DFT results

At the MEAM (force field) level, alpha-Ti (P63/mmc) shows a frequency of the lowest Γ-point optical mode (negative values denote imaginary frequencies) of 170.4 cm-1.

According to DFT-PBEsol, triclinic Ca₄Zn₃HgAs₄ (P1) has a frequency of the lowest Γ-point optical mode (negative values denote imaginary frequencies) of 33.62 cm-1.

According to SevenNet-0 (machine-learned potential), Cr2AlB (P63/mmc) (-1.6% uniaxial strain along [11-20]) has a frequency of the lowest Γ-point optical mode (negative values denote imaginary frequencies) of 70.93 cm-1.

According to DFT-PBEsol, hexagonal Rb₂Ga₂SiGe (P6̄m2) has a frequency of the lowest Γ-point optical mode (negative values denote imaginary frequencies) of 43.04 cm-1.

According to DFT-PBEsol, Zr2RuGe (P21/m) has a frequency of the lowest Γ-point optical mode (negative values denote imaginary frequencies) of 87.97 cm-1.

According to SevenNet-0+D3(BJ) (machine-learned potential), PNO2F6 (Cmmm) has a frequency of the lowest Γ-point optical mode (negative values denote imaginary frequencies) of 45.54 cm-1.

At the PET-OMat-S (machine-learned potential) level, rhombohedral ordered CdSe₀.₂Te₀.₈ (R3m) (same cell size and shape as Hg₅SeTe₄) shows a frequency of the lowest Γ-point optical mode (negative values denote imaginary frequencies) of 21.54 cm-1.

At the MACE-MPA-0 (machine-learned potential) level, monoclinic Ru₂TiMoSi₄ (Pm) shows a frequency of the lowest Γ-point optical mode (negative values denote imaginary frequencies) of 92.25 cm-1.

According to DFT-PBEsol, hexagonal ScTiN (P6̄m2) (same cell size and shape as ScZrN) has a frequency of the lowest Γ-point optical mode (negative values denote imaginary frequencies) of 61.06 cm-1.

At the DFT-PBEsol level, tetragonal NaLaZrO₄ (P4/nmm) shows a frequency of the lowest Γ-point optical mode (negative values denote imaginary frequencies) of -73.26 cm-1.

According to DFT-r2SCAN, tetragonal Sr₂MnSnO₆ (I4/m) (+2.4% equibiaxial strain in (001)) has a frequency of the lowest Γ-point optical mode (negative values denote imaginary frequencies) of -96.69 cm-1.

According to DFT (LDA), tetragonal Ti₂Ni (I4/mmm) has a frequency of the lowest Γ-point optical mode (negative values denote imaginary frequencies) of 182.5 cm-1.

According to DFT-HSE06, rhombohedral CdZn₂In₂O₆ (R3m) ((112̄0) plane strained biaxially by +3%, remaining dimensions unchanged) has a frequency of the lowest Γ-point optical mode (negative values denote imaginary frequencies) of 48.85 cm-1.

According to PET-OMAD-S (machine-learned potential), orthorhombic ordered Mg₀.₈Zn₀.₂O (Immm) has a frequency of the lowest Γ-point optical mode (negative values denote imaginary frequencies) of 143.7 cm-1, an orientation-averaged phonon thermal conductivity at 300 K of 15.56 W/(m K) and an average κ_L at 300 K (isotopically pure) of 16.18 W/(m K).

At the PET-OMat-S (machine-learned potential) level, monoclinic Cd₃TeS₂ (C2) shows a frequency of the lowest Γ-point optical mode (negative values denote imaginary frequencies) of 12.03 cm-1.

According to DFT-r2SCAN, orthorhombic TiNi₂ (Cmcm) (+2% uniaxial deformation along [010], cell otherwise fixed) has a frequency of the lowest Γ-point optical mode (negative values denote imaginary frequencies) of 116.7 cm-1.

At the MACE-MPA-0 (machine-learned potential) level, Nb2RuAl3 (P63/mmc) shows a frequency of the lowest Γ-point optical mode (negative values denote imaginary frequencies) of 72.85 cm-1.

At the DFT-PBEsol level, LuRhH6 (R-3m) shows a frequency of the lowest Γ-point optical mode (negative values denote imaginary frequencies) of 59.25 cm-1.

According to DFT-PBEsol, monoclinic SnAg₂SbBi₂ (Cm) has a frequency of the lowest Γ-point optical mode (negative values denote imaginary frequencies) of 38.26 cm-1.

According to DFT-HSE06, hexagonal Ti₃Ir₂NiAl₃ (P6̄2m) has a frequency of the lowest Γ-point optical mode (negative values denote imaginary frequencies) of 106.3 cm-1.

At the PET-MAD-S 1.6 (machine-learned potential) level, tetragonal BaAl₂AuZn (I4mm) shows a frequency of the lowest Γ-point optical mode (negative values denote imaginary frequencies) of 79.36 cm-1.

At the SevenNet-l3i5 (machine-learned potential) level, tetragonal Ca₃ZnSn₂ (P4/mmm) shows a frequency of the lowest Γ-point optical mode (negative values denote imaginary frequencies) of 48.46 cm-1.

According to Stillinger-Weber (force field), tetragonal ordered CdS₀.₂Te₀.₈ (I4̄) (under +1.12% shear between [001] and [110]) has a frequency of the lowest Γ-point optical mode (negative values denote imaginary frequencies) of 73.60 cm-1.

According to PET-MAD-S 1.6 (machine-learned potential), rhombohedral Mg₃Ga₂O₆ (R3m) has a frequency of the lowest Γ-point optical mode (negative values denote imaginary frequencies) of 64.49 cm-1, an orientation-averaged phonon thermal conductivity at 300 K of 6.274 W/(m K), a lattice thermal conductivity κ_⊥ (normal to c) at 300 K of 6.780 W/(m K), a κ_L,c(300 K) of 5.260 W/(m K) and an average κ_L at 300 K (isotopically pure) of 6.354 W/(m K).